Crystal, Symmetry, Method, Electron density of states mass [m_e], Effective density of conduction states at 300 K [per cm³], Distance to the next conduction band of its spin [eV], Hole mass [m_e], Hole density of states mass [m_e], Effective density of valence states at 300 K [per cm³]
Li4MnNbW2O12, #1, r2SCAN+U, 1.2, 3.4e+19, 1.36, 9.6, 8.7, 6.4e+20